DFT (LDA) predicts that MoCu3Se4 (P-43m) (remark: doubtful: it includes the strain energy of another functional's geometry) has a formation energy per atom of -0.21 eV atom⁻¹.
DFT-r2SCAN gives tetragonal GaNi5S (P4/mmm) an elastic constant C11 of 277 GPa, an elastic constant C12 of 162 GPa, an elastic constant C13 of 152 GPa, an elastic constant C33 of 264 GPa, an elastic constant C44 of 83.8 GPa and an elastic constant C66 of 91.7 GPa.
r²SCAN+rVV10 with HSE06 band edges gives the Cr (110)/single-layer SnO junction (remark: this method failed a lab check: a barrier's change between two contacts, against spectra) an n-SBH of 1.654 eV and a p-SBH of 2.334 eV.
r²SCAN+rVV10 gives triclinic C18H30N8NiO10 (P-1) an atomic volume of 8.6 Å³/atom.